| Crystal | Symmetry | Theory | Result |
|---|---|---|---|
| Na₂ZnSiSe₂S₂ | C2 | optPBE-vdW | volume of the unit cell (16 atoms) 381.9 Å³ |
| Al₄P₂BiAs | I-4 | PET-MAD-S 1.6 (machine-learned potential) | unit-cell volume 378.0 Å³; number of formula units Z 2 |
| YScAuAg | F-43m | PET-OMat-S (machine-learned potential) | volume of the conventional unit cell 349.6 Å³; number of atoms in the cell 16 |
| Cs₂Te₂S | Pnma | r2SCAN meta-GGA | unit cell volume (20 atoms) 838.0 Å³; volume per atom 41.90 Å³ |
| NiSn(BO₃)₂ | R-3 | r2SCAN+U | cell volume (hexagonal axes, 30 atoms) 284.1 Å³; volume per atom 9.470 Å³ |
| Ir5Pd | Cmmm | DFT (PBEsol) | volume of the unit cell (12 atoms) 169.4 Å³ |
| BaGe6N8 | Imm2 | r2SCAN meta-GGA | unit cell volume (30 atoms) 416.1 Å³; volume per atom 13.87 Å³ |
| NaAgAs₂S₄ | C2 | r2SCAN meta-GGA | unit cell volume (Z = 2) 343.2 Å³ |